First-principles data

- orthorhombic Sc3Y2N5 (space group Immm, orthorhombic): DFT (r2SCAN) lowest ω_opt(Γ) (< 0 if imaginary) 135.8 cm⁻¹, directionally averaged linear coefficient of thermal expansion (CTE) at room temperature 8.560 ×10⁻⁶ K⁻¹, thermodynamic Grüneisen parameter γth at room temperature 1.908, Cp at room temperature 200.8 J/(mol K), standard entropy at 298.15 K 182.8 J/(mol K)
- half-Heusler LaPdBi: DFT (r2SCAN) lowest ω_opt(Γ) (< 0 if imaginary) 99.35 cm⁻¹, directionally averaged linear coefficient of thermal expansion (CTE) at room temperature 12.96 ×10⁻⁶ K⁻¹, thermodynamic Grüneisen parameter γth at room temperature 2.020, Cp at room temperature 75.18 J/(mol K), standard entropy at 298.15 K 138.21 J/(mol K)
- orthorhombic molybdenum phosphide (MoP) (space group Pnma, orthorhombic): PET-OMAD-S (machine-learned potential) lowest ω_opt(Γ) (< 0 if imaginary) 175.8 cm⁻¹, directionally averaged linear coefficient of thermal expansion (CTE) at room temperature 6.193 ×10⁻⁶ K⁻¹, thermodynamic Grüneisen parameter γth at room temperature 1.446, Cp at room temperature 43.52 J/(mol K), standard entropy at 298.15 K 44.86 J/(mol K)
- In3GaPAs3 (space group R3m): PET-OMAD-S (machine-learned potential) lowest ω_opt(Γ) (< 0 if imaginary) 35.62 cm⁻¹, directionally averaged linear coefficient of thermal expansion (CTE) at room temperature 5.996 ×10⁻⁶ K⁻¹, thermodynamic Grüneisen parameter γth at room temperature 0.703, Cp at room temperature 188.56 J/(mol K), standard entropy at 298.15 K 291.44 J/(mol K)
- hexagonal LaPd2Al3 (space group P6/mmm, hexagonal): DFT (r2SCAN) lowest ω_opt(Γ) (< 0 if imaginary) 113.4 cm⁻¹, directionally averaged linear coefficient of thermal expansion (CTE) at room temperature 12.09 ×10⁻⁶ K⁻¹, thermodynamic Grüneisen parameter γth at room temperature 1.942, Cp at room temperature 144.30 J/(mol K), standard entropy at 298.15 K 199.80 J/(mol K)
- D022 titanium trialuminide (TiAl3) (space group I4/mmm, tetragonal): PET-OMAD-S (machine-learned potential) lowest ω_opt(Γ) (< 0 if imaginary) 200.6 cm⁻¹, directionally averaged linear coefficient of thermal expansion (CTE) at room temperature 13.37 ×10⁻⁶ K⁻¹, basal-plane linear expansion coefficient α⊥ at room temperature 12.30 ×10⁻⁶ K⁻¹, CTE ∥ c at room temperature 15.51 ×10⁻⁶ K⁻¹, thermodynamic Grüneisen parameter γth at room temperature 1.714, Cp at room temperature 90.00 J/(mol K) [lab value: linear thermal expansion coefficient = 13.5 10⁻⁶/K, linear thermal expansion coefficient = 10.65 10⁻⁶/K (293 to 1143 K), heat capacity = 98.38 J/(mol K) (298 K)]
- Sr2CaTe3 (space group P-3m1): PET-OMAD-S (machine-learned potential) lowest ω_opt(Γ) (< 0 if imaginary) 65.66 cm⁻¹, directionally averaged linear coefficient of thermal expansion (CTE) at room temperature 15.27 ×10⁻⁶ K⁻¹, basal-plane linear expansion coefficient α⊥ at room temperature 19.45 ×10⁻⁶ K⁻¹, CTE ∥ c at room temperature 6.900 ×10⁻⁶ K⁻¹, thermodynamic Grüneisen parameter γth at room temperature 1.406, Cp at room temperature 148.98 J/(mol K)
- CrB-type calcium monosilicide (CaSi): DFT (PBEsol) lowest ω_opt(Γ) (< 0 if imaginary) 151.4 cm⁻¹, directionally averaged linear coefficient of thermal expansion (CTE) at room temperature 12.77 ×10⁻⁶ K⁻¹, thermodynamic Grüneisen parameter γth at room temperature 1.303, Cp at room temperature 46.92 J/(mol K), standard entropy at 298.15 K 56.14 J/(mol K) [lab value: heat capacity = 46.42 J/(mol K) (orthorhombic, 298.15 K), standard entropy = 45.19 J/(mol K) (orthorhombic, 298.15 K)]
- Al2S2Se (space group Imm2): PET-OMAD-S (machine-learned potential) lowest ω_opt(Γ) (< 0 if imaginary) 61.75 cm⁻¹, directionally averaged linear coefficient of thermal expansion (CTE) at room temperature 13.44 ×10⁻⁶ K⁻¹, thermodynamic Grüneisen parameter γth at room temperature 0.861, Cp at room temperature 108.80 J/(mol K), standard entropy at 298.15 K 133.05 J/(mol K)
- TiNiAl2 (space group P4/mmm): DFT (r2SCAN) lowest ω_opt(Γ) (< 0 if imaginary) 161.2 cm⁻¹, directionally averaged linear coefficient of thermal expansion (CTE) at room temperature 10.94 ×10⁻⁶ K⁻¹, thermodynamic Grüneisen parameter γth at room temperature 1.725, Cp at room temperature 91.44 J/(mol K), standard entropy at 298.15 K 101.64 J/(mol K)
- tetragonal beryllium telluride (BeTe) (space group P42/mnm, tetragonal): DFT (PBEsol) lowest ω_opt(Γ) (< 0 if imaginary) 21.22 cm⁻¹, directionally averaged linear coefficient of thermal expansion (CTE) at room temperature 6.336 ×10⁻⁶ K⁻¹, thermodynamic Grüneisen parameter γth at room temperature 0.698, Cp at room temperature 41.62 J/(mol K), standard entropy at 298.15 K 54.98 J/(mol K) [lab value: BeTe (zinc blende, F-43m): linear thermal expansion coefficient = 7.66 10⁻⁶/K (300 K)]
- trigonal ordered Hg0.5Mg0.5S (space group P3m1, trigonal): PET-OMAD-S (machine-learned potential) lowest ω_opt(Γ) (< 0 if imaginary) 41.44 cm⁻¹, directionally averaged linear coefficient of thermal expansion (CTE) at room temperature 3.984 ×10⁻⁶ K⁻¹, basal-plane linear expansion coefficient α⊥ at room temperature 1.892 ×10⁻⁶ K⁻¹, CTE ∥ c at room temperature 8.170 ×10⁻⁶ K⁻¹, thermodynamic Grüneisen parameter γth at room temperature 0.429, Cp at room temperature 45.68 J/(mol K)